ZnTl2SiSe4 (space group I-42m, #121) was studied in SOGGA11 (remark: doubtful: it relaxed to a cell whose proportions differ from the given one's by over 8%; without LO-TO splitting), where its top zone-centre optical mode equals 412 cm⁻¹.

Ga2AlTe3 (space group C2/m) (+2.4% uniaxial strain along [010], other dimensions held) was studied in rVV10 (remark: without LO-TO splitting), where its top zone-centre optical mode equals 346 cm⁻¹.

Within DFT (r2SCAN), Y4Ti2Nb2O15 (space group Imm2) (remark: has imaginary modes; without LO-TO splitting) is found to have a top zone-centre optical mode of 755 cm⁻¹.

Within DFT (PBEsol), MgScTa (space group I4mm) (on the lattice of MgScZr) (remark: without LO-TO splitting) is found to have a top zone-centre optical mode of 223 cm⁻¹.

CuRh3 (space group I4/mmm) was studied in hybrid DFT (HSE06) (remark: without LO-TO splitting), where its top zone-centre optical mode equals 252 cm⁻¹.

Within SevenNet-l3i5 (machine-learned potential), Fe4IrGa5 (space group P4/mmm, #123) (remark: without LO-TO splitting) is found to have a top zone-centre optical mode of 217 cm⁻¹.

Within PET-OMAD-S (machine-learned potential), Ta3NbV2C6 (space group P3m1, #156) (remark: without LO-TO splitting) is found to have a top zone-centre optical mode of 697 cm⁻¹.

Within DFT (r2SCAN), costibite cobalt antimony sulfide (space group Pmn21, #31) (remark: without LO-TO splitting) is found to have a top zone-centre optical mode of 347 cm⁻¹.